r²SCAN predicts that Mg3LuTi2N3O3 [C2/m, no. 12] has a density of states within about 0.4 eV of the Fermi energy of 0.297 states/eV per atom, a G_VRH of 145.8 GPa, an E_VRH of 351.2 GPa, a VRH Poisson's ratio of 0.204, an isotropic aggregate V_P of 8.191 km s⁻¹ and a polycrystalline shear wave velocity of 4.993 km s⁻¹.